Computed values

Q: What does r2SCAN give for WO2Cl2 [Pmc21]?
A: The refractive index for light polarized along the a axis is 1.785, the refractive index for light polarized along the b axis is 1.884 and the n (E ∥ c) is 1.944.